Simulation summary

r2SCAN+rVV10 predicts that BaCdOS (P6$_{3}$mc, hexagonal) has a ρ$_{calc}$ of 5.26 g cm⁻³, a formation energy with respect to competing phases of -24 meV atom⁻¹ and a cohesive energy per atom of 4.29 eV atom⁻¹.
r2SCAN+U gives the vanadium oxide V$_{2}$O$_{5}$ (Fdd2, orthorhombic) a ρ$_{calc}$ of 2.23 g cm⁻³ and a formation energy with respect to competing phases of 52 meV atom⁻¹. Experimentally, V2O5 (Pmmn) has a density of 3.32 g/cm³ (293 K).
r2SCAN+rVV10 gives the potassium nickel arsenide K$_{2}$Ni$_{3}$As$_{3}$ (P$\bar{6}$m2, hexagonal) a ρ$_{calc}$ of 4.69 g cm⁻³, a cohesive energy per atom of 3.62 eV atom⁻¹ and an electronic density of states at the Fermi level N(E$_{F}$) of 0.60 per eV per atom.
DFT-r2SCAN gives the calcium lanthanum cobalt oxide CaLaCoO$_{4}$ (P4/nmm, tetragonal) (spin-restricted) a ρ$_{calc}$ of 5.89 g cm⁻³ and a cohesive energy per atom of 5.86 eV atom⁻¹.
DFT-r2SCAN predicts that LiTaWO6 (Immm) has a ρ$_{calc}$ of 6.63 g cm⁻³, a formation energy with respect to competing phases of 89 meV atom⁻¹ and a cohesive energy per atom of 6.42 eV atom⁻¹.
r2SCAN+rVV10 predicts that the hafnium sulfide Hf$_{2}$S (P6$_{3}$/mmc, hexagonal) has a ρ$_{calc}$ of 11.22 g cm⁻³, a formation energy with respect to competing phases of -39 meV atom⁻¹, a cohesive energy per atom of 6.68 eV atom⁻¹ and an electronic density of states at the Fermi level N(E$_{F}$) of 0.37 per eV per atom. In the lab, Hf2S (P63/mmc) shows a density of 11 g/cm³ (x-ray).
DFT-r2SCAN predicts that the ytterbium rhodium germanide YbRh$_{2}$Ge$_{2}$ (I4/mmm, tetragonal) has a ρ$_{calc}$ of 9.95 g cm⁻³, a formation energy with respect to competing phases of -86 meV atom⁻¹, a cohesive energy per atom of 5.04 eV atom⁻¹ and an electronic density of states at the Fermi level N(E$_{F}$) of 0.49 per eV per atom.
DFT-r2SCAN predicts that Zr$_{3}$NbCdAl$_{2}$ intermetallic (Pmmm, orthorhombic) has a ρ$_{calc}$ of 6.49 g cm⁻³, a formation energy with respect to competing phases of 10 meV atom⁻¹, a cohesive energy per atom of 4.90 eV atom⁻¹ and an electronic density of states at the Fermi level N(E$_{F}$) of 0.45 per eV per atom.
DFT-r2SCAN predicts that Ca2YCuS4 (C2/m) has a ρ$_{calc}$ of 3.45 g cm⁻³, a formation energy with respect to competing phases of 38 meV atom⁻¹ and a cohesive energy per atom of 5.00 eV atom⁻¹.
DFT-r2SCAN predicts that NaTl$_{2}$Bi intermetallic (F$\bar{4}$3m, cubic) has a ρ$_{calc}$ of 8.77 g cm⁻³, a formation energy with respect to competing phases of 23 meV atom⁻¹, a cohesive energy per atom of 2.06 eV atom⁻¹ and an electronic density of states at the Fermi level N(E$_{F}$) of 0.04 per eV per atom.
DFT-PBEsol gives Rh$_{2}$CdSn intermetallic (Fm$\bar{3}$m, cubic) a ρ$_{calc}$ of 11.30 g cm⁻³ and an electronic density of states at the Fermi level N(E$_{F}$) of 0.77 per eV per atom.
DFT-r2SCAN predicts that BP (Fm$\bar{3}$m, cubic) has a ρ$_{calc}$ of 3.450 g cm⁻³, a ⟨d$_{NN}$⟩ of 2.158 angstrom, a lattice parameter a of 4.317 angstrom and a minimum distance from B to any other atom of 2.158 angstrom. Experimentally, BP (cubic, F-43m) has a density of 2.97 g/cm³.
DFT-r2SCAN predicts that Ho$_{2}$Pd$_{2}$SbTe (P$\bar{4}$m2, tetragonal) has a ρ$_{calc}$ of 9.31 g cm⁻³, a formation energy with respect to competing phases of 157 meV atom⁻¹ and an electronic density of states at the Fermi level N(E$_{F}$) of 0.38 per eV per atom.
DFT-r2SCAN gives ZrTiB4 (Pmmm) a ρ$_{calc}$ of 5.34 g cm⁻³, a formation energy with respect to competing phases of 40 meV atom⁻¹, a cohesive energy per atom of 6.91 eV atom⁻¹ and an electronic density of states at the Fermi level N(E$_{F}$) of 0.12 per eV per atom.
r2SCAN+rVV10 gives the sodium beryllium arsenide Na$_{4}$BeAs$_{2}$ (R$\bar{3}$m, rhombohedral) a ρ$_{calc}$ of 2.41 g cm⁻³, a formation energy with respect to competing phases of 25 meV atom⁻¹ and a cohesive energy per atom of 2.59 eV atom⁻¹.
r2SCAN+U gives the chromium fluoride Cr$_{3}$F$_{7}$ (P2$_{1}$/m, monoclinic) a ρ$_{calc}$ of 3.70 g cm⁻³ and a formation energy with respect to competing phases of 28 meV atom⁻¹.
DFT-r2SCAN predicts that HfSeS (F$\bar{4}$3m, cubic) has a ρ$_{calc}$ of 6.50 g cm⁻³ and a cohesive energy per atom of 5.61 eV atom⁻¹.
r2SCAN+rVV10 gives the titanium manganese nickel antimonide TiMnNiSb (P4/nmm, tetragonal) a ρ$_{calc}$ of 7.90 g cm⁻³, a formation energy with respect to competing phases of 137 meV atom⁻¹, a cohesive energy per atom of 4.35 eV atom⁻¹ and an electronic density of states at the Fermi level N(E$_{F}$) of 0.46 per eV per atom.
r2SCAN+U predicts that BaLaNiRuO$_{6}$ (Cm, monoclinic) has a ρ$_{calc}$ of 7.01 g cm⁻³.
r2SCAN+U gives the cesium cobalt oxide Cs$_{3}$CoO$_{4}$ (Pmma, orthorhombic) a ρ$_{calc}$ of 4.48 g cm⁻³.
DFT-r2SCAN predicts that LuCoPb intermetallic (P$\bar{6}$2m, hexagonal) (spin-restricted) has a ρ$_{calc}$ of 12.57 g cm⁻³, a cohesive energy per atom of 4.10 eV atom⁻¹ and an electronic density of states at the Fermi level N(E$_{F}$) of 0.832 per eV per atom.
r2SCAN+rVV10 predicts that the lanthanum nickel chloride La$_{2}$Ni$_{2}$Cl (P$\bar{6}$m2, hexagonal) has a ρ$_{calc}$ of 6.21 g cm⁻³, a formation energy with respect to competing phases of -9 meV atom⁻¹, a cohesive energy per atom of 4.92 eV atom⁻¹ and an electronic density of states at the Fermi level N(E$_{F}$) of 0.87 per eV per atom.
DFT-PBE predicts that the potassium iron fluoride KFe$_{2}$F$_{7}$ (I4/mmm, tetragonal) has a ρ$_{calc}$ of 3.43 g cm⁻³, a formation energy with respect to competing phases of 93 meV atom⁻¹ and a cohesive energy per atom of 4.15 eV atom⁻¹.
r2SCAN+rVV10 predicts that the beryllium nitride Be$_{3}$N$_{2}$ (R3m, rhombohedral) has a ρ$_{calc}$ of 2.71 g cm⁻³, a formation energy with respect to competing phases of 53 meV atom⁻¹ and a cohesive energy per atom of 5.46 eV atom⁻¹. Measurements on Be3N2 (α, cubic, Ia-3) find a density of 2.71 g/cm³ (theoretical).
r2SCAN+rVV10 gives Ba$_{3}$AsI$_{3}$ (I4$_{1}$32, cubic) a ρ$_{calc}$ of 4.52 g cm⁻³, a formation energy with respect to competing phases of 24 meV atom⁻¹ and a cohesive energy per atom of 3.89 eV atom⁻¹.
r2SCAN+rVV10 gives ilmenite NaSbO$_{3}$ (R$\bar{3}$, rhombohedral) a ρ$_{calc}$ of 5.01 g cm⁻³ and a cohesive energy per atom of 4.33 eV atom⁻¹. Experimentally, NaSbO3 (R-3) has a density of 4.8 g/cm³ (powder, commercial grade, about 95% pure).
DFT-r2SCAN gives KAg4F4 (Cmmm) a ρ$_{calc}$ of 6.39 g cm⁻³, a formation energy with respect to competing phases of 0 meV atom⁻¹, a cohesive energy per atom of 3.21 eV atom⁻¹ and an electronic density of states at the Fermi level N(E$_{F}$) of 0.08 per eV per atom.
DFT-r2SCAN predicts that Li2Be3Si (R-3m) has a ρ$_{calc}$ of 1.73 g cm⁻³, a formation energy with respect to competing phases of 148 meV atom⁻¹, a cohesive energy per atom of 3.20 eV atom⁻¹ and an electronic density of states at the Fermi level N(E$_{F}$) of 0.14 per eV per atom.
DFT-r2SCAN gives TaMnFe intermetallic (Cmcm, orthorhombic) a ρ$_{calc}$ of 11.95 g cm⁻³, a cohesive energy per atom of 5.36 eV atom⁻¹ and an electronic density of states at the Fermi level N(E$_{F}$) of 0.89 per eV per atom.
r2SCAN+rVV10 gives Ba3GeBr2 (Immm) a ρ$_{calc}$ of 4.64 g cm⁻³, a formation energy with respect to competing phases of -12 meV atom⁻¹ and a cohesive energy per atom of 3.90 eV atom⁻¹.
DFT-HSE06 gives Ba$_{4}$Hf$_{3}$PoO$_{12}$ (P4/mbm, tetragonal) a ρ$_{calc}$ of 8.19 g cm⁻³ and a formation energy with respect to competing phases of 17 meV atom⁻¹.
r2SCAN+rVV10 predicts that CsSnBi intermetallic (Imm2, orthorhombic) has a ρ$_{calc}$ of 5.13 g cm⁻³, a formation energy with respect to competing phases of 120 meV atom⁻¹ and a cohesive energy per atom of 2.52 eV atom⁻¹.